Calculated properties

| Compound | Symmetry | Method | Bulk modulus [GPa] |
|---|---|---|---|
| Hf3VRu4 | P4/mmm | DFT (r2SCAN) | 215 |
| LaCoRuP2 | I-4m2 | DFT (r2SCAN) | 133 |
| Cs2HgSiTe4 | I-42m | r2SCAN+rVV10 | 20 |
| ZnBeS2 | I-42d | r2SCAN+rVV10 | 90 |
| Th2HfC2Se2 | I41/acd | DFT (r2SCAN) | 93 |
| ZrMnFe | Amm2 | DFT (r2SCAN) | 107 |
| NaGaTe2 | P3m1 | r2SCAN+rVV10 | 24 |
| AuCu6Si | P-6m2 | DFT (PBEsol) | 169 |